Computed values

LaPt₂ZnSi (P4/nmm, no. 129) by r²SCAN -> cell volume V 188.3 Å³, number of atoms in the cell 10
Cs₂NiAs₂ (Cmcm, no. 63) by r²SCAN -> cell volume V 647.8 Å³, number of atoms in the cell 20
Ti₄Mn₅FeSi₂ (P2/m, no. 10) by r²SCAN -> cell volume V (Z = 1) 163.8 Å³
NbSi5Mo2Ru4 (I4/mmm) by HSE06 -> cell volume V 318.0 Å³, number of atoms in the cell 24
wurtzite AlP (P63mc) by SevenNet-l3i5 (machine-learned potential) -> cell volume V 83.44 Å³, number of formula units Z 2
Co₂Pt (Cm, no. 8) by PBEsol -> cell volume V 147.2 Å³, number of atoms in the cell 12, volume per atom 12.27 Å³
SrCdCu₄O₆ (Pmm2, no. 25) by PBEsol -> cell volume V 149.1 Å³, number of atoms in the cell 12
Rb₃GeOS₂ (C2/m, no. 12) by r²SCAN+rVV10 -> cell volume V (28 atoms) 771.7 Å³
Pd₅Mg (P6̄2m, no. 189) by EAM (force field) -> cell volume V (Z = 1) 93.86 Å³
Ag₈Cu (R3̄, no. 148) by PET-MAD-S 1.6 (machine-learned potential) -> cell volume V (hexagonal axes) 453.6 Å³, number of formula units Z 3
cobalt aluminide (R3̄m, no. 166) by SevenNet-0 (machine-learned potential) -> cell volume V (hexagonal axes) 76.75 Å³, number of atoms in the cell 6
Hf₄SnPN₂ (P6̄m2, no. 187) by vdW-DF3-opt1 -> cell volume V (8 atoms) 123.6 Å³
hexagonal rhenium diboride by PBEsol -> cell volume V (Z = 2) 53.94 Å³, volume per atom 8.990 Å³
Ca₂MgSi₂S₇ (P4̄2₁m, no. 113) by r²SCAN -> cell volume V 564.1 Å³, number of formula units Z 2
calcium pyrovanadate (P2₁/c, no. 14) by r²SCAN+U -> cell volume V 648.6 Å³, number of atoms in the cell 44
Na2CdSnS4 (C2) by RPBE -> cell volume V (Z = 2) 464.6 Å³
antifluorite lithium selenide (Fm3̄m, no. 225) by MACE-MPA-0 (machine-learned potential) -> cell volume V 221.4 Å³, number of atoms in the cell 12
LiNi₂Al (Fm3̄m, no. 225) by r²SCAN -> cell volume V 178.2 Å³, number of formula units Z 4
K₂PdH₆ (Fm3̄m, no. 225) by PBEsol -> cell volume V 527.9 Å³, number of formula units Z 4
KC5F3 (P-3) by r²SCAN+rVV10 -> cell volume V 562.1 Å³, number of formula units Z 6
CmBO₃ (P1̄, no. 2) by r²SCAN -> cell volume V 126.1 Å³, number of atoms in the cell 10
wurtzite cadmium sulfide by PBEsol -> cell volume V 98.47 Å³, number of formula units Z 2, volume per atom 24.62 Å³
AgPO3 (R3m) by SevenNet-l3i5 (machine-learned potential) -> cell volume V (hexagonal axes) 220.9 Å³, number of formula units Z 3
Sc₂YN₃ (P3̄m1, no. 164) by SevenNet-0 (machine-learned potential) -> cell volume V 75.78 Å³, number of atoms in the cell 6
TiAg₂ (P4/nmm, no. 129) by r²SCAN -> cell volume V (6 atoms) 103.3 Å³
ScBiO₄ (Cmmm, no. 65) by HSE06 -> cell volume V 153.6 Å³, number of atoms in the cell 12
Rb₈Pt₂AsP₃ (Cm, no. 8) by MACE-MPA-0 (machine-learned potential) -> cell volume V 1110 Å³, number of atoms in the cell 28
RaIn₂Te₄ (Cccm, no. 66) by r²SCAN+rVV10 -> cell volume V 1110 Å³, number of atoms in the cell 28
nickel titanate (R3̄, no. 148) by SevenNet-0 (machine-learned potential) -> cell volume V (hexagonal axes, Z = 12) 629.4 Å³
hafnium silicate (P2, no. 3) by PBE -> cell volume V 333.2 Å³, number of formula units Z 3
ZrTi (P4/mmm) by PBEsol -> cell volume V (2 atoms) 38.88 Å³, volume per atom 19.44 Å³
Mo₄S₇Te (R3m, no. 160) by PET-MAD-S 1.6 (machine-learned potential) -> cell volume V (hexagonal axes) 686.2 Å³, number of atoms in the cell 36